Crystal  Symmetry  Method  Remark  Result
YAg3S3  R-3  r²SCAN  -  stiffness coefficient c$_{11}$ 115 GPa; stiffness coefficient c$_{12}$ 66.9 GPa; stiffness coefficient c$_{13}$ 55.2 GPa; stiffness coefficient c$_{33}$ 79.9 GPa; stiffness coefficient c$_{44}$ 2.8 GPa; stiffness coefficient c$_{14}$ -2.0 GPa
Ti$_8$In$_2$C$_3$N$_3$  P-3m1  r²SCAN  -  stiffness coefficient c$_{11}$ 398 GPa; stiffness coefficient c$_{12}$ 96.8 GPa; stiffness coefficient c$_{13}$ 92.6 GPa; stiffness coefficient c$_{33}$ 340 GPa; stiffness coefficient c$_{44}$ 128 GPa; stiffness coefficient c$_{14}$ 3.4 GPa
Cs$_3$Pb$_2$(CO$_3$)$_3$I  C2/m  r²SCAN  -  stiffness coefficient c$_{44}$ 6.8 GPa; stiffness coefficient c$_{55}$ 6.9 GPa; stiffness coefficient c$_{66}$ 7.8 GPa; stiffness coefficient c$_{15}$ 0.4 GPa; stiffness coefficient c$_{25}$ -0.9 GPa; stiffness coefficient c$_{35}$ -5.1 GPa
CaAu$_2$GeSe$_2$S$_2$  C2  r2SCAN+rVV10  elastically unstable  stiffness coefficient c$_{46}$ 4.4 GPa